compound, space group, theory, result
C5H4ClNO, "Fdd2, no. 43", r2SCAN+rVV10, mean Bader basin volume (C) 9.6 Å³; mean Bader basin volume (H) 5.2 Å³; mean Bader basin volume (O) 17.8 Å³; mean Bader basin volume (N) 14.6 Å³; mean Bader basin volume (Cl) 28.9 Å³
Ir1 O12 Rb2 Te3, "C2/m, no. 12", DFT-r2SCAN, mean Bader basin volume (Rb) 27.1 Å³; mean Bader basin volume (Ir) 12.2 Å³; mean Bader basin volume (Te) 8.6 Å³; mean Bader basin volume (O) 14.0 Å³
sodium lithium lead oxide NaLiPbO3, "C2/m, no. 12", DFT-r2SCAN, mean Bader basin volume (Na) 7.8 Å³; mean Bader basin volume (Li) 3.5 Å³; mean Bader basin volume (Pb) 13.8 Å³; mean Bader basin volume (O) 15.7 Å³
La3 P1 Se2, "C2/c, no. 15", r2SCAN+rVV10, mean Bader basin volume (La) 23.0 Å³; mean Bader basin volume (P) 32.6 Å³; mean Bader basin volume (Se) 32.9 Å³
scandium cobalt germanide ScCoGe, "Pnma, no. 62", DFT-r2SCAN, mean Bader basin volume (Sc) 10.9 Å³; mean Bader basin volume (Co) 15.3 Å³; mean Bader basin volume (Ge) 20.0 Å³
V6MnNi intermetallic, "Pm-3, no. 200", DFT-r2SCAN, mean Bader basin volume (V) 11.5 Å³; mean Bader basin volume (Mn) 15.9 Å³; mean Bader basin volume (Ni) 16.1 Å³
rubidium thallium copper chloride RbTlCu2Cl4, "I222, no. 23", r2SCAN+rVV10, mean Bader basin volume (Rb) 25.4 Å³; mean Bader basin volume (Tl) 29.5 Å³; mean Bader basin volume (Cu) 18.6 Å³; mean Bader basin volume (Cl) 29.9 Å³
Ca4 Ge1 O20 Si3 Ti4, "P1, no. 1", DFT-r2SCAN, mean Bader basin volume (Ca) 11.9 Å³; mean Bader basin volume (Ti) 6.7 Å³; mean Bader basin volume (Ge) 7.6 Å³; mean Bader basin volume (Si) 2.8 Å³; mean Bader basin volume (O) 14.1 Å³
RbSr2NpO6, P21/c, DFT-r2SCAN, mean Bader basin volume (Rb) 25.7 Å³; mean Bader basin volume (Sr) 18.1 Å³; mean Bader basin volume (Np) 13.3 Å³; mean Bader basin volume (O) 16.7 Å³
PdAu2Bi6 intermetallic, "P21/c, no. 14", r2SCAN+rVV10, mean Bader basin volume (Pd) 20.6 Å³; mean Bader basin volume (Au) 24.7 Å³; mean Bader basin volume (Bi) 28.1 Å³
Rb2GeTe2Se, C2/m, r2SCAN+rVV10, mean Bader basin volume (Rb) 30.6 Å³; mean Bader basin volume (Ge) 18.6 Å³; mean Bader basin volume (Te) 55.5 Å³; mean Bader basin volume (Se) 40.1 Å³
Ba8 P5 Se1, "I-4, no. 82", r2SCAN+rVV10, mean Bader basin volume (Ba) 28.3 Å³; mean Bader basin volume (P) 39.5 Å³; mean Bader basin volume (Se) 39.2 Å³
YPt2In7 intermetallic, "I4/mmm, no. 139", DFT-r2SCAN, mean Bader basin volume (Y) 16.9 Å³; mean Bader basin volume (Pt) 25.5 Å³; mean Bader basin volume (In) 22.9 Å³